Calculated properties

| Formula | Symmetry | System | Theory | Remark | Result |
|---|---|---|---|---|---|
| Ti2Ta2In | I4/mmm | - | r2SCAN | - | superconducting gap Δ 0.22 meV; relative spread of SC gap values 71 %; London magnetic penetration depth 55 nm; superconducting coherence length 240 nm; electronic heat capacity coefficient renormalised by electron-phonon coupling 16 mJ/(K² mol of formula units); total density of states at E_F (spin up + spin down) 0.90 per eV per atom |
| Ca2CuSi3 | P6/mmm | - | r2SCAN | - | atomic volume 20.2 A^3/atom |
| Ba2ZrSeS3 | Immm | - | r²SCAN+rVV10 shifted to the HSE06 gap | - | zero-frequency electronic refractive index 2.58; clamped-ion dielectric permittivity ε(∞) 6.67; refractive index n (λ = 589 nm) 2.90; long-wavelength birefringence 0.082; optical anisotropy Δn (589 nm) 0.140; photon energy hν at the 1 per micron onset of direct absorption 1.46 eV |
| H as an interstitial at the interface of NiSi0.5Ge0.5(010) on Si0.5Ge0.5(001) | - | 1.62×10¹⁴ per cm² | r2SCAN | another sort of site lies lower; a nearly equal site gives another shift; the Fermi level reaches a band edge; an idealized interface; this method failed its lab check | electron barrier height 0.57 eV; SBH for holes 0.03 eV |
| PbRu2S6 | P-31m | at 2 GPa | r2SCAN | - | atomic volume 18.5 A^3/atom |
| MgZnTeSe | R3m | N on Te's site | r²SCAN+rVV10 with HSE06 band edges | - | (0/−) level relative to the valence band maximum 0.11 eV; (0/−) level's depth below the conduction band minimum 2.43 eV |
| NaTe2(211) surface | I4/mcm | - | r2SCAN | - | E_surf 0.10 J m-2 |
| TlLaO3 | Pnma | - | r2SCAN | - | ΔE_f -2.23 eV/atom |
| Im-3m tantalum(110) on a P6/mmm yttrium diboride (10-11) substrate | - | - | r²SCAN+rVV10 | - | interfacial work of separation 3.60 J m-2; smallest cross-interface atomic separation 2.37 Å; contact potential difference 1.61 eV |
| PbNi3(P2O7)2 | P21/c | - | r²SCAN+U | - | energy above the hull (EAH) 0.0 meV per atom; ρ_calc 4.83 g cm⁻³; E_form (SOC) -2.136 eV/atom |
| Rb2CoF6 | Fm-3m | - | r²SCAN+U | - | absolute value of the nuclear quadrupole coupling constant of cobalt 149 MHz; highest Co NQR frequency 31.9 MHz; F-site V_zz 17.8 ×10²¹ V/m²; F quadrupolar asymmetry parameter η_Q 0.15 |
| La3PdAl3Si2 | P-62m | - | r2SCAN | - | phonon-limited in-plane resistivity ρ_ab at room temperature 117.5 μΩ·cm; phonon resistivity ρ_ph parallel to c at room temperature 134.5 μΩ·cm; electron-phonon coupling constant λ 0.814; electron mean free path at room temperature 2.775 nm |
| RbLiOsBr6 | P312 | - | r²SCAN+rVV10 | - | Néel temperature 14 K; T_MF 20 K; T_CW 18 K; spin-wave bandwidth 7.7 meV; highest magnon speed 0.92 km/s; spin-wave velocity along the slowest direction 0.37 km/s |
| TiVP2 | P-3m1 | - | r2SCAN | - | second-order elastic constant C11 198 GPa; second-order elastic constant C12 45.8 GPa; second-order elastic constant C13 111 GPa; second-order elastic constant C33 245 GPa; second-order elastic constant C44 148 GPa; second-order elastic constant C14 -1.3 GPa |
| CoPSe | Pbca | - | r²SCAN+rVV10 | - | atomic volume 14.6 A^3/atom |
| Ti3Nb2C4 | C2/m | - | PET-OMat-S (machine-learned potential) | - | bulk elastic modulus 206 GPa |
| Ag3InBr8 | C2/m | - | r²SCAN+rVV10 | - | atomic volume 27.8 A^3/atom |
| GdSn3 | Pm-3m | - | MACE-MPA-0 (machine-learned potential) | not the ground state | polycrystalline P-wave velocity 3.341 km/s; S-wave velocity of the polycrystalline material 1.601 km/s; θ_D from the mean sound velocity 180.1 K |
| Ba2InPaO6 | Fm-3m | - | r2SCAN | - | highest O NQR frequency 0.297 MHz |
| Y2MgAl2 | P4/mbm | - | r2SCAN | - | mean Bader atomic volume of yttrium 18.9 Å3; mean Bader atomic volume of magnesium 12.4 Å3; mean Bader atomic volume of aluminum 36.2 Å3 |
| La2Mn2O5 | Pbam | +3% shear strain between [001] and [010] | r2SCAN | - | calculated bandgap energy 0.00 eV |
| tetragonal KBH4 | - | H vacancy | r²SCAN with HSE06 band edges | - | unpaired electron number in the q = +1 state 0.00; unpaired electron number in the q = 0 state 1; unpaired electron number in the q = -1 state 0.00 |
| Y2Pt5Ga4 | Fmmm | - | r2SCAN | - | interband imaginary permittivity ε″ at 0.5 eV 67; interband imaginary permittivity ε″ at 0.75 eV 53; interband imaginary permittivity ε″ at 1 eV 33; interband imaginary permittivity ε″ at 1.25 eV 21; interband imaginary permittivity ε″ at 1.5 eV 16; interband imaginary permittivity ε″ at 2 eV 12 |
| Ag2BeSnSe4 | I-4 | Al incorporated on the Be sublattice | r²SCAN+rVV10 with HSE06 band edges | - | (+/0) level relative to the valence band maximum 1.42 eV; (+/0) level's depth below the conduction band minimum 0.02 eV |